Calculated properties

[WC] Ru3AgCu2 in P4/mmm: theoretical energy gap = 0.00 eV
[HSE] monoclinic Ba₆AsP₂O in P2₁/c: theoretical energy gap = 0.00 eV
[HSE] MgNi6As4 in P-6m2: theoretical energy gap = 0.00 eV
[HSE] cubic CaCu₃Fe₂Sb₂O₁₂ in Pn-3: theoretical energy gap = 3.20 eV
[HSE] tetragonal Mo₂RhNi in P4/mmm: theoretical energy gap = 0.00 eV
[HSE] Fr3TcO4 in Pmn21: theoretical energy gap = 1.52 eV
[HSE] cubic PtCuAl (110) surface in F-43m, 4.1 Å film: theoretical energy gap = 0.00 eV
[HSE] monoclinic Ir₂Pt₃P₁₀ in P2₁/c: theoretical energy gap = 1.46 eV